Computed values

Calculations on trigonal CoGe4 (P3_121) with DFT (r2SCAN) yield an Im ε_inter at ħω = 3 eV of 31 and an Im ε_inter at ħω = 5 eV of 11.

With DFT (r2SCAN), we obtain for hexagonal ZnRhNb (P-62m) an Im ε_inter at ħω = 0.5 eV of 75, an Im ε_inter at ħω = 0.75 eV of 44, an Im ε_inter at ħω = 1 eV of 29, an Im ε_inter at ħω = 1.25 eV of 31, an Im ε_inter at ħω = 1.5 eV of 28 and an Im ε_inter at ħω = 2 eV of 30.

Calculations on Sc2NiP (Amm2) with DFT (r2SCAN) yield an Im ε_inter at ħω = 0.5 eV of 26, an Im ε_inter at ħω = 0.75 eV of 20, an Im ε_inter at ħω = 1 eV of 26, an Im ε_inter at ħω = 1.25 eV of 17, an Im ε_inter at ħω = 1.5 eV of 21 and an Im ε_inter at ħω = 2 eV of 19.

With DFT (r2SCAN), we obtain for hexagonal GaCoTh (P-62m) an Im ε_inter at ħω = 3 eV of 19 and an Im ε_inter at ħω = 5 eV of 10.